{"formula": "Zr6AlGa2N3", "sg": "C2/m", "xc": "TM", "cell volume V (24 atoms) [Å³]": 385.0, "volume per atom [Å³]": 16.04}